When InCoLaO5 (Pbam) is calculated with r²SCAN+U, the density is 6.39 g/cm³ and the energy above competing phases is 44 meV/atom.
When amorphous Si0.07Sb0.32Te0.61 is calculated with r²SCAN+rVV10 (remark: a learned potential made the glass), the density is 5.58 g/cm³.
We ran r²SCANh on PdMn5S8 (C2/m) and found that its density is 3.96 g/cm³ and its energy above competing phases is 112 meV/atom.
We ran DFT-r2SCAN on 8H-ZnS (P63mc) and found that its density is 4.13 g/cm³, its energy above competing phases is -600 meV/atom and its cohesive energy is 3.18 eV/atom. Measurements on ZnS (phase not stated) find a density of 3980 kg/m³ (298 K) and a cohesive energy of 3.16 eV per atom.
When WHfC2 (P6_3/mmc) is calculated with DFT-r2SCAN, the density is 14.35 g/cm³, the energy above competing phases is 17 meV/atom, the cohesive energy is 8.03 eV/atom and the states at Fermi level is 0.02 per eV per atom.
When amorphous Ge0.43Si0.21S0.36 is calculated with r²SCAN+rVV10 (remark: a learned potential made the glass), the density is 3.41 g/cm³.
When GeTeS (P2_1/c) is calculated with DFT-r2SCAN, the density is 4.10 g/cm³, the energy above competing phases is -8 meV/atom and the cohesive energy is 3.27 eV/atom. As measured, GeTeS (α) has a density of 5.1 g/cm³.
When LaCo2Si (R-3m) is calculated with DFT-r2SCAN, the density is 6.38 g/cm³.
When Zn9Se8 (Fm-3m) is calculated with DFT-PBEsol, the density is 5.327 g/cm³, the mean distance to the nearest neighbour is 2.505 Å, the lattice constant a is 11.50 Å and the mean distance from the Zn site to its first shell of neighbours is 2.695 Å.
When BiInTi6 (Amm2) is calculated with DFT-PBEsol, the density is 7.12 g/cm³ and the states at Fermi level is 0.82 per eV per atom.
When GaB4As5 (C2) is calculated with r²SCAN+rVV10, the density is 5.35 g/cm³, the energy above competing phases is 97 meV/atom and the cohesive energy is 4.44 eV/atom.
When NbRuGaO6 (P-1) is calculated with DFT-r2SCAN, the density is 6.24 g/cm³, the energy above competing phases is 43 meV/atom and the cohesive energy is 5.69 eV/atom.